First-principles data

r2SCAN+rVV10 run on Hf2Pd (I4/mmm) finished: bulk modulus = 148 GPa
TPSSh run on trigonal Sn2Zr2S5Se3 (P3m1, no. 156) finished: theoretical band gap = 1.13 eV
r2SCAN+rVV10 run on ZnSc2Se4 (Fd-3m) finished: bulk modulus = 71 GPa
DFT-r2SCAN run on rhombohedral Au2NiSr6 (R-3, no. 148) finished: log moment slope with log volume = 2.30, hydrostatic bulk modulus = 17.1 GPa